Calculated properties

[r²SCAN] Sr9Cu2Zn4O14 (space group C2/m, monoclinic), absolute temperature 600 K: cubic forces at classical thermal displacements percent of harmonic = 28, four phonon percent of heat carrying phonons scattering = 12, tunnelling percent of conductivity = 31